DFT results

orthorhombic magnesium nickel silicide Mg₃Ni₄Si₄ (No. 71), neutral Ni vacancy
functional: r²SCAN
vacancy-induced change in total magnetic moment: 0.00 Bohr magnetons

trigonal InGeS₃ (No. 162), neutral In vacancy
functional: r2SCAN+rVV10
vacancy-induced change in total magnetic moment: 0.89 Bohr magnetons

orthorhombic yttrium scandium oxide YSc₂O₄ (No. 63), neutral O vacancy
functional: r²SCAN
vacancy-induced change in total magnetic moment: 0.00 Bohr magnetons

orthorhombic intermetallic PdIn₃ (No. 63), neutral Pd vacancy
functional: r²SCAN
vacancy-induced change in total magnetic moment: 0.00 Bohr magnetons

rhombohedral Ag₂MgSn₃Se₂S₆ (No. 166), neutral Ag vacancy
functional: r²SCAN
vacancy-induced change in total magnetic moment: 1 Bohr magnetons

mullite-type BiMn₂O₅, neutral O vacancy
functional: r²SCAN
vacancy-induced change in total magnetic moment: 2 Bohr magnetons

trigonal potassium cadmium telluride K₂Cd₃Te₄ (No. 164), neutral Cd vacancy
functional: r2SCAN+rVV10
vacancy-induced change in total magnetic moment: 0.00 Bohr magnetons

orthorhombic neodymium scandate (NdScO₃) (No. 62), neutral O vacancy
functional: r²SCAN
remark: 4f moments left out
vacancy-induced change in total magnetic moment: 0.00 Bohr magnetons

monoclinic strontium iridium oxide SrIrO₄ (No. 15), neutral O vacancy
functional: r²SCAN
vacancy-induced change in total magnetic moment: 2 Bohr magnetons

trigonal BaCu₂GeS₄ (No. 152), neutral Cu vacancy
functional: r²SCAN
vacancy-induced change in total magnetic moment: 0.00 Bohr magnetons

W16Mo15Ru (Immm), neutral Mo vacancy
functional: r²SCAN
vacancy-induced change in total magnetic moment: 0.00 Bohr magnetons

monoclinic Gd(OH)Se (No. 11), neutral Gd vacancy
functional: r²SCAN
vacancy-induced change in total magnetic moment: 8 Bohr magnetons

monoclinic aluminum vanadium oxide Al₂V₂O₇ (No. 15), neutral vanadium vacancy
functional: r2SCAN+U
vacancy-induced change in total magnetic moment: -5 Bohr magnetons

hexagonal Hf₃GeN₂ (No. 194), neutral N vacancy
functional: r²SCAN
vacancy-induced change in total magnetic moment: 0.00 Bohr magnetons

tetragonal intermetallic FeIr₄ (No. 87), neutral Fe vacancy
functional: r²SCAN
vacancy-induced change in total magnetic moment: 3.44 Bohr magnetons

rhombohedral scandium indium oxide Sc₃InO₆ (No. 146), neutral O vacancy
functional: r²SCAN
vacancy-induced change in total magnetic moment: 0.00 Bohr magnetons

Ni2PtGa (I-4m2), neutral Ga vacancy
functional: r²SCAN
vacancy-induced change in total magnetic moment: 2.1 Bohr magnetons

tetragonal cadmium zinc telluride Cd₄ZnTe₅ (No. 82), neutral Te vacancy
functional: r2SCAN+rVV10
vacancy-induced change in total magnetic moment: 0.00 Bohr magnetons

ThNH (R-3m), neutral N vacancy
functional: r²SCAN
vacancy-induced change in total magnetic moment: 1 Bohr magnetons